{"compound": "Y2AgMg", "space_group": "Fm-3m", "method": "PET-OMat-S (machine-learned potential)", "G_VRH [GPa]": 22.28, "modulus of elasticity (Hill average) [GPa]": 58.24, "C11 [GPa]": 68.27, "C12 [GPa]": 41.22, "C44 [GPa]": 31.14, "highest phonon frequency at q = 0 for the cell used in the calculation [cm^-1]": 221.0}
{"compound": "YNb2O5N", "space_group": "P1", "method": "r2SCAN meta-GGA", "Nb–N nearest-neighbor distance [Å]": 1.76, "Nb–O nearest-neighbor distance [Å]": 1.82, "Y–O nearest-neighbor distance [Å]": 2.29}
{"compound": "Mg(NO3)3", "space_group": "Cc", "method": "r2SCAN meta-GGA", "second-order elastic constant C44 [GPa]": 8.5, "second-order elastic constant C55 [GPa]": 9.2, "second-order elastic constant C66 [GPa]": 6.8, "second-order elastic constant C15 [GPa]": -1.3, "second-order elastic constant C25 [GPa]": -6.6, "second-order elastic constant C35 [GPa]": -6.8}
{"compound": "SnO2", "space_group": "Pbcn", "system": "(010) facet, outermost layer 2 O, subsurface 2 Sn, from the bulk band edges", "method": "r2SCAN meta-GGA", "surface electron affinity (EA) [eV]": 5.7, "measured": "SnO2 (P42/mnm): surface electron affinity 4.3 eV"}
{"compound": "amorphous SiAlON (35 at.% Si, 2.6 at.% Al, 39.3 at.% O and 23.1 at.% N)", "method": "r2SCAN+rVV10", "remark": "a learned potential made the glass", "material density [g/cm³]": 2.593, "tensile modulus [GPa]": 133.555, "avg. CN of cations": 3.996, "avg. bond length [Å]": 1.685, "per-atom formation energy [eV/atom]": -2.170}
{"compound": "PbCrF6", "space_group": "R-3m", "method": "r2SCAN meta-GGA", "enthalpy of formation [eV/atom]": -2.7}
{"compound": "LiP5", "space_group": "Pna21", "method": "r2SCAN meta-GGA", "high-frequency dielectric constant ε_∞": 9.45, "ionic dielectric constant": 4.64, "refr. index": 3.07, "birefringence": 0.205, "below-gap reflectance": 0.259, "electronic polarizability [Å³ per formula unit]": 20.4}
{"compound": "TiRuSi", "space_group": "Pnma", "method": "r2SCAN+SOC", "remark": "The undoped crystal's own electrons and holes change the coefficient by 10 μV/K or more up to 10²¹ per cm³ at 300 K, up to 10²¹ at 600 K and up to 10²¹ at 900 K, and the second set's often at heavier doping and lower temperature too. Those values, of which some even have their sign reversed, hang on the overlap, and on giving electrons and holes the same relaxation time. HSE06 gives these bands no gap", "σ_c/τ (undoped, 300 K) [×10¹⁸ per Ω m s]": 45, "σ_c/τ (undoped, 600 K) [×10¹⁸ per Ω m s]": 49, "σ_c/τ (undoped, 900 K) [×10¹⁸ per Ω m s]": 58}
{"compound": "LaGa2Si2", "space_group": "P-3m1", "method": "r2SCAN meta-GGA", "shear modulus G [GPa]": 32.0, "tensile modulus [GPa]": 83.8, "ν": 0.31, "D_calc [g/cm³]": 5.09, "bulk modulus [GPa]": 72.7, "A_U": 1.4}
{"compound": "K2MgZn2Se4", "space_group": "C2/m", "method": "r2SCAN+rVV10", "K phonon band center [cm^-1]": 111, "Mg phonon band center [cm^-1]": 189, "Zn phonon band center [cm^-1]": 141, "Se phonon band center [cm^-1]": 132}
{"compound": "AcCrUO6", "space_group": "P-31c", "method": "r2SCAN+U", "conduction-band density-of-states effective mass [m₀]": 22, "effective density of states in the conduction band at 300 K [cm^-3]": 2.5e+21, "E(next same-spin CB) − E(lowest CB) [eV]": 0.02, "hole mass [m₀]": 4.9, "m_dh* [m₀]": 7.9, "valence band effective density of states N_v at 300 K [cm^-3]": 5.6e+20}
{"compound": "RbBaPuO4", "space_group": "I4mm", "method": "r2SCAN+U", "modulus of the Pu atomic spin moment with SO coupling [μ_B]": 2.51}
{"compound": "amorphous strontium silicon magnesium oxide (Sr0.5Si0.42Mg0.08O1.42)", "method": "r2SCAN meta-GGA", "remark": "a learned potential made the glass", "ΔE_form [eV/atom]": -3.155}
{"compound": "Sc5Pd2Ga5", "space_group": "Immm", "method": "DFT (PBEsol)", "enthalpy of formation [eV/atom]": -0.7}
{"compound": "La2AlSi", "space_group": "Pmc21", "method": "HISS+SOC", "N(E) within ~0.2 eV of E_F [states/eV per atom]": 0.770}
{"compound": "ScPtGaSi", "space_group": "Cmc21", "method": "r2SCAN meta-GGA", "Im ε_inter at ħω = 0.5 eV": 22, "Im ε_inter at ħω = 0.75 eV": 20, "Im ε_inter at ħω = 1 eV": 20, "Im ε_inter at ħω = 1.25 eV": 24, "Im ε_inter at ħω = 1.5 eV": 28, "Im ε_inter at ħω = 2 eV": 23}
{"compound": "Ca4MgAl2", "space_group": "R-3m", "method": "r2SCAN meta-GGA", "calcium 3d density of states at the Fermi energy per eV per calcium atom": 0.46, "aluminum 3p density of states at the Fermi energy per eV per aluminum atom": 1.45}
{"compound": "Cs3Ca2NpS6", "space_group": "C2/m", "method": "r2SCAN+rVV10", "energy above the convex hull [meV/atom]": 15, "atomisation energy per atom [eV/atom]": 4.38, "D_calc [g/cm³]": 4.32, "E_form (SOC) [eV/atom]": -1.872}
{"compound": "ScMg2Al", "space_group": "F-43m", "method": "r2SCAN meta-GGA", "total magnetic moment per atom [Bohr magnetons per atom]": 0.0}
{"compound": "Eu6TeO12", "space_group": "R-3", "method": "r2SCAN shifted to the HSE06 gap", "refractive index extrapolated to infinite wavelength": 2.03, "high-frequency dielectric constant ε_∞": 4.14, "n(589 nm)": 2.12, "long-wavelength Δn": 0.092, "589 nm birefringence": 0.103, "Abbe number": 14}
{"compound": "Y2SbSe", "space_group": "Pmmn", "method": "r2SCAN+rVV10", "antimony electric field gradient (V_zz) [×10²¹ V/m²]": 0.98, "asymmetry parameter of the electric field gradient at Sb": 0.72, "magnitude of the Sb quadrupole coupling constant [MHz]": 12.9, "highest NQR transition frequency for Sb [MHz]": 3.57, "selenium electric field gradient (V_zz) [×10²¹ V/m²]": -2.36, "asymmetry parameter of the electric field gradient at Se": 0.25}
{"compound": "Ca3MgPt8", "space_group": "R3m", "method": "r2SCAN meta-GGA", "second-order elastic constant C11 [GPa]": 246, "second-order elastic constant C12 [GPa]": 112, "second-order elastic constant C13 [GPa]": 101, "second-order elastic constant C33 [GPa]": 261, "second-order elastic constant C44 [GPa]": 56.9, "second-order elastic constant C14 [GPa]": -12.7}
{"compound": "Pt3Cu12Au", "space_group": "P4/mmm", "method": "r2SCAN meta-GGA", "Im ε_inter at ħω = 0.5 eV": 34, "Im ε_inter at ħω = 0.75 eV": 40, "Im ε_inter at ħω = 1 eV": 43, "Im ε_inter at ħω = 1.25 eV": 28, "Im ε_inter at ħω = 1.5 eV": 23, "Im ε_inter at ħω = 2 eV": 16}
{"compound": "AuAg4", "space_group": "I4/m", "system": "at 10 GPa", "method": "mBEEF", "calculated E_g [eV]": 0.0}
{"compound": "Na2PbVCl6", "space_group": "R3", "method": "r2SCAN+U+rVV10", "lead electric field gradient (V_zz) [×10²¹ V/m²]": 1.82, "asymmetry parameter of the electric field gradient at Pb": 0.00, "vanadium electric field gradient (V_zz) [×10²¹ V/m²]": -0.036, "asymmetry parameter of the electric field gradient at V": 0.00, "magnitude of the V quadrupole coupling constant [MHz]": 0.046, "highest NQR transition frequency for V [MHz]": 0.010}
{"compound": "MgHg3Te4", "space_group": "I-42m", "system": "holes", "method": "r2SCAN+SOC", "remark": "The undoped crystal's own electrons and holes change the coefficient by 10 μV/K or more up to 10¹⁸ per cm³ at 300 K, up to 10¹⁹ at 600 K and up to 10¹⁹ at 900 K, and the second set's often at heavier doping and lower temperature too. Those values, of which some even have their sign reversed, hang on the gap, and on giving electrons and holes the same relaxation time. r2SCAN usually makes a gap too narrow. HSE06 gives these bands a gap of 0.54 eV", "Seebeck coefficient S at T = 300 K and doping concentration 1e+18 cm⁻³ [μV K⁻¹]": 442, "Seebeck coefficient S at T = 300 K and doping concentration 1e+19 cm⁻³ [μV K⁻¹]": 266, "Seebeck coefficient S at T = 300 K and doping concentration 1e+20 cm⁻³ [μV K⁻¹]": 103, "Seebeck coefficient S at T = 300 K and doping concentration 1e+21 cm⁻³ [μV K⁻¹]": 31}
{"compound": "MgPt9Sn2", "space_group": "P4/mmm", "method": "r2SCAN meta-GGA", "shear modulus G [GPa]": 75.3, "tensile modulus [GPa]": 203, "ν": 0.34, "D_calc [g/cm³]": 17.6, "bulk modulus [GPa]": 217, "A_U": 0.12}
{"compound": "příbramite (CuSbSe2)", "space_group": "Pnma", "system": "Cu_{i} defect, in the growth that favours it most", "method": "r2SCAN+rVV10 with HSE06 band edges", "remark": "further charges may be stable", "formation energy for E_F in the middle of the band gap [eV]": 0.79}
{"compound": "Pd2B", "space_group": "Pnnm", "system": "-1.2% biaxial strain in the (100) plane", "method": "r2SCAN meta-GGA", "lowest optical phonon frequency at Γ (imaginary shown as negative) [cm^-1]": 90.10}
{"compound": "Mg2NiBr6", "space_group": "C2/m", "system": "atomically thin sheet, 2 layers", "method": "rVV10", "cleavage energy [J/m2]": 0.3}
{"compound": "Ti3Mg electrode on amorphous ZrO2", "method": "r2SCAN with HSE06 band edges", "remark": "a learned potential made the glass; doubtful", "φ_Bp [eV]": 4.30}
{"compound": "W2NiP3", "space_group": "C2/m", "method": "r2SCAN meta-GGA", "DOS at E_F [per eV per atom]": 0.37}